Computed values

BaSrYBiO6 [F-43m] was studied in r2SCAN meta-GGA, where its density ρ equals 6.58 g/cm3, its energy above the lowest-energy combination of other phases equals 52 meV atom⁻¹ and its cohesive energy equals 5.35 eV atom⁻¹.

Within r2SCAN meta-GGA, Ag$_2$BiO$_3$ [Pnn2] is found to have a density ρ of 8.60 g/cm3, an energy above the lowest-energy combination of other phases of -3 meV atom⁻¹ and a cohesive energy of 3.40 eV atom⁻¹.

Within r2SCAN meta-GGA, nickel metasilicate (NiSiO$_3$) [R$\bar{3}$] is found to have a density ρ of 5.14 g/cm3, an energy above the lowest-energy combination of other phases of 94 meV atom⁻¹ and a cohesive energy of 5.75 eV atom⁻¹.

Within r2SCAN meta-GGA, Fe$_2$Co$_7$Al$_2$B$_8$ [Immm] is found to have a density ρ of 6.85 g/cm3, an energy above the lowest-energy combination of other phases of 18 meV atom⁻¹, a cohesive energy of 5.52 eV atom⁻¹ and a total density of states (TDOS) at E$_F$ of 0.28 per eV per atom.

Measurements on SrSnO3 (perovskite, Pnma) find a density of 6.434 g/cm³ (from unit-cell volume). strontium tin oxide (SrSnO$_3$) [R$\bar{3}$c] was studied in r2SCAN meta-GGA, where its density ρ equals 6.37 g/cm3.

TlDy$_{15}$O$_{23}$(O$_2$) [P1] was studied in r2SCAN meta-GGA, where its density ρ equals 8.38 g/cm3 and its energy above the lowest-energy combination of other phases equals 26 meV atom⁻¹.

Within r2SCAN meta-GGA, Ti$_3$CN$_2$ [P$\bar{3}$m1] is found to have a density ρ of 5.24 g/cm3, an energy above the lowest-energy combination of other phases of 11 meV atom⁻¹, a cohesive energy of 6.85 eV atom⁻¹ and a total density of states (TDOS) at E$_F$ of 0.37 per eV per atom.

Within optB86b-vdW, Sb$_8$S$_3$ [R$\bar{3}$m] is found to have a density ρ of 5.83 g/cm3 and a total density of states (TDOS) at E$_F$ of 0.06 per eV per atom.